Computed values

Crystal & Symmetry & System & Method & Remark & Result \\
\hline
amorphous Ga17Sb15Te62Se6 & - & - & r2SCAN+rVV10 & a learned potential made the glass & electronic contribution to the dielectric constant 14.5; static dielectric constant 34.7 \\
RbCuPdF5 & Pnma & - & r2SCAN+U & - & number of electrons in occupied 2p states per F atom 5.7; occupied F 2p band center relative to the valence band maximum -4.70 eV \\
Ti$_4$CN$_2$O & P2/m & - & DFT-PBEsol & - & bulk modulus K 272 GPa \\
4H-SiC & P6$_3$mc & interstitial N atom adjacent to Ti replacing Si (N$_{i}$–Ti$_{Si}$) & DFT-HSE06 & Ti_Si–N_i can rearrange into a lower defect & net magnetic moment of the defect with charge +2 1 μ_B; net magnetic moment of the defect with charge 0 1 μ_B; net magnetic moment of the defect with charge -1 0 μ_B \\